First-principles data

formula  symmetry  theory  result
Zn2PdO4  P4122  r²SCAN  mean Bader charge (Zn) 1.36 e; mean Bader charge (Pd) 1.49 e; mean Bader charge (O) -1.05 e
monoclinic TiV  Pm  r²SCAN  mean Bader charge (Ti) 0.49 e; mean Bader charge (V) -0.49 e